DFT results

When C$_{5}$F$_{3}$BrOS (space group #14) is calculated with rVV10 (remark: doubtful: it relaxed to a cell whose proportions differ from the given one's by over 8%), the unit cell volume (44 atoms) is 685.5 Å³.
When Hf$_{2}$Zr$_{4}$Ru$_{7}$Ag$_{2}$ (space group #139) is calculated with r2SCAN meta-GGA, the unit cell volume is 509.7 Å³, the number of atoms in the cell is 30 and the volume per atom is 16.99 Å³.
When WVN (space group #156) is calculated with r2SCAN+SOC, the unit cell volume is 34.01 Å³ and the number of formula units Z is 1.
When La2Rh3Ge (space group R-3m) is calculated with HSEsol, the unit-cell volume (hexagonal axes) is 329.4 Å³ and the number of atoms in the cell is 18.
When Al5 Ce1 Cu2 (space group Immm) is calculated with r2SCAN meta-GGA, the unit cell volume (Z = 2) is 275.8 Å³.
We ran SevenNet-0 (machine-learned potential) on LiTlF$_{4}$ (space group #166) and found that its unit cell volume (hexagonal axes) is 229.6 Å³, its number of atoms in the cell is 18 and its volume per atom is 12.76 Å³.
We ran r2SCAN0 on KCaB$_{3}$O$_{3}$F$_{6}$ (space group #188) and found that its unit cell volume is 356.2 Å³ and its number of atoms in the cell is 28.
We ran DFT-LDA on Hf3ZrC2N2 (space group P4/mmm) and found that its unit cell volume is 93.52 Å³, its number of atoms in the cell is 8 and its volume per atom is 11.69 Å³.